Calculated properties

GaSiTe$_{3}$ in P$\bar{3}$1m, holes by r²SCAN + spin-orbit coupling (remark: The undoped crystal's own electrons and holes change the coefficient by 10 μV/K or more up to 10¹⁸ per cm³ at 300 K, up to 10¹⁹ at 600 K and up to 10²⁰ at 900 K, and the second set's often at heavier doping and lower temperature too. Those values, of which some even have their sign reversed, hang on the gap, and on giving electrons and holes the same relaxation time. r2SCAN usually makes a gap too narrow. HSE06 gives these bands a gap of 0.42 eV) → maximum power factor per unit relaxation time (PF/τ) at 300 K 16 ×10¹⁰ W/(m K² s), maximum power factor per unit relaxation time (PF/τ) at 600 K 35 ×10¹⁰ W/(m K² s), maximum power factor per unit relaxation time (PF/τ) at 900 K 49 ×10¹⁰ W/(m K² s)
Ca$_{2}$ZrO$_{4}$ (calcium zirconium oxide) in P4$_{1}$22 by r²SCAN → largest eigenvalue of κ$_{lat}$ (r2SCAN, phonon BTE, T = 300 K) 9.91 W/m-K
Sc2FeNiC in P4/mmm by r²SCAN → shear modulus μ 69.5 GPa, E 175 GPa, negative ratio of transverse to axial strain 0.26, density ρ 4.90 g/cc, bulk modulus 122 GPa, universal anisotropy index A^U 1.2
InGaS$_{3}$ (indium gallium sulfide) in P6$_{1}$ by r²SCAN+D4 (remark: doubtful: it includes the strain energy of another functional's geometry) → ΔH$_{f}$ -0.9 eV atom⁻¹